With r2SCAN, we obtain for rock-salt titanium mononitride (space group Fm-3m, cubic) a relative width of the superconducting gap distribution on the Fermi surface in r2SCAN, with any spin-orbit coupling correction of 36 %, a clean-limit London penetration depth (r2SCAN, with any spin-orbit correction) of 33 nm, a r2SCAN superconducting coherence length in the clean limit, including any spin-orbit correction of 49 nm, an electron–phonon coupling constant times mean square phonon energy (r2SCAN, including any spin–orbit correction) of 1271 meV² and a logarithmic moment ω_log of the Eliashberg spectral function at the r2SCAN level, after any spin-orbit correction of 33.6 meV.